Formula & Space group & Method & Plasma frequency [eV] & Rms Fermi velocity [×10⁵ m/s] & Resistivity times mean free path [×10⁻¹⁶ Ω m²] & Lowest plasma frequency [eV] & Highest plasma frequency [eV] & Resistivity times mean free path along best axis [×10⁻¹⁶ Ω m²] \\
\hline
La3InSn3 & C2/m & r²SCAN & 1.83 & 2.33 & 37.3 & 1.57 & 2.17 & 26.6 \\